Crystal, Space group, Theory, Result
Rb2UI2Cl4, I4/mmm, r2SCAN+U, "hole effective mass in the ab plane 16 m₀; c-axis hole mass m_h,c 11 m₀"
RbKLi2S2, "P4mm, #99", r2SCAN, "hole effective mass in the ab plane 1.1 m₀; c-axis hole mass m_h,c 11 m₀"
Na2Zn3Cl8, "R-3m, #166", r2SCAN, "hole effective mass in the ab plane 1.7 m₀; c-axis hole mass m_h,c 14 m₀"
Ba2BiCoO6, "I4/mmm, #139", r2SCAN+U, "hole effective mass in the ab plane 0.92 m₀; c-axis hole mass m_h,c 0.53 m₀"
Rb3Zn2NiF9, "P-3m1, #164", r2SCAN+U, "hole effective mass in the ab plane 1.3 m₀; c-axis hole mass m_h,c 1.3 m₀"
Rb4Mg3H10, "Cmce, #64", r2SCAN, "c-axis hole mass m_h,c 1.3 m₀; hole eff. mass (a direction) 1.8 m₀; hole effective mass along the b axis 25 m₀"
V9O17, "P-1, #2", HSE06, effective mass of holes 6.2 m₀; smallest principal hole effective mass 2.6 m₀; m_h* (DOS) 4.4 m₀; effective density of states at the valence band edge at 300 K 2.3e+20 per cm³
BaCaLaBiO6, "P4_2/nnm, #134", r2SCAN, "hole effective mass in the ab plane 2.5 m₀; c-axis hole mass m_h,c 18 m₀"
Fr5CuO2Te, P4/mmm, r2SCAN+rVV10, hole effective mass in the ab plane 1.7 m₀
Ca3GeBr2, Immm, r2SCAN+rVV10, "hole eff. mass (a direction) 0.17 m₀; hole effective mass along the b axis 1.4 m₀; c-axis hole mass m_h,c 2.8 m₀"
BaSnPoO6, "P312, #149", r2SCAN, "hole effective mass in the ab plane 6.4 m₀; c-axis hole mass m_h,c 3.6 m₀"
V2O3F, "Cmcm, #63", r2SCAN+U, "hole eff. mass (a direction) 6.0 m₀; hole effective mass along the b axis 11 m₀; c-axis hole mass m_h,c 17 m₀"